DFT results

Crystal; Space group; Theory; Remark; Net magnetic moment [μB per formula unit]
BaPdGa; P213; DFT (r2SCAN); -; 0.00
ThVO3; Pnma, orthorhombic; r2SCAN+U; -; 0.00
NaAu2Ga2; C2/m, monoclinic; DFT (r2SCAN); -; 0.00
WVO4; Pmn21, orthorhombic; DFT (PBEsol); another spin order may be lower; 1.48
Co3PdNi8; C2/m; DFT (r2SCAN); another spin order may be lower; 11.97
CrHfAs2; P-3m1, trigonal; WC; -; 0.00
LaIn3Te4; Pm-3m, cubic; r2SCAN+rVV10; -; 0.00
Eu2Ru5Si9; I4/mmm; PBE+U; -; 0.00